Calculated properties

DFT (PBE) run on LuYAl2O6 (P4/mmm) finished: unit cell volume (10 atoms) = 101.1 Å³
DFT (PBEsol) run on InGaB2P4 (Amm2) finished: unit cell volume = 264.7 Å³, number of formula units Z = 2
rev-vdW-DF2 run on NbSi4CGe4 (R3m) finished: unit cell volume (hexagonal axes) = 583.8 Å³, number of atoms in the cell = 30
SevenNet-l3i5 (machine-learned potential) run on In3AsSSe2 (Pmn21) finished: cell volume = 428.2 Å³, number of atoms in the cell = 14
r2SCAN+rVV10 run on Rb2Te2 (Pbam) finished: cell volume (8 atoms) = 308.7 Å³
DFT (r2SCAN) run on europium thiosilicate (Eu2SiS4) (P21/m) finished: cell volume = 330.1 Å³, number of formula units Z = 2
DFT (PBEsol) run on Ba2Bi2O5 (P21/c) finished: cell volume = 330.6 Å³, number of atoms in the cell = 18
DFT (r2SCAN) run on LuB2C (Pbam) finished: unit-cell volume (16 atoms) = 161.3 Å³
DFT-LDA run on rock-salt InP (Fm-3m) finished: unit cell volume (8 atoms) = 158.7 Å³
DFT (r2SCAN) run on K2SnCl4·H2O (Pnma) finished: conventional cell volume = 911.2 Å³, number of atoms in the cell = 40
r2SCAN+rVV10 run on BiF3 (Cmcm) finished: cell volume V = 205.9 Å³, number of formula units Z = 4, volume per atom = 12.87 Å³
DFT-LDA run on CsRbMg2As2 (P4mm) finished: volume of the unit cell = 168.8 Å³, number of formula units Z = 1